First-principles data

r2SCAN with HSE06 band edges gives a native scandium interstitial (Scᵢ) in Sc₂KF₇ [Cmmm, #65] (remark: further charges may be stable) a no. of unpaired e⁻ (charge +3) of 0.00, a no. of unpaired e⁻ (charge +2) of 1 and a no. of unpaired e⁻ (charge +1) of 0.00.

r2SCAN with HSE06 band edges gives a lithium-for-strontium substitution (Li_Sr) in orthorhombic GaScSr₂O₅ (remark: further charges may be stable) a no. of unpaired e⁻ (charge 0) of 1 and a no. of unpaired e⁻ (charge -1) of 0.00.

r2SCAN+rVV10 with HSE06 band edges gives a chromium-for-aluminum substitution (Cr_Al) in Al₂CaBa₂As₄ [C2/m, #12] a no. of unpaired e⁻ (charge +1) of 2, a no. of unpaired e⁻ (charge 0) of 3 and a no. of unpaired e⁻ (charge -1) of 4.

r2SCAN with HSE06 band edges gives a nitrogen-for-oxygen substitution (N_O) in hexagonal yttrium oxysulphide [P3̄m1, #164] (remark: further charges may be stable) a no. of unpaired e⁻ (charge +2) of 1, a no. of unpaired e⁻ (charge 0) of 1 and a no. of unpaired e⁻ (charge -1) of 0.00.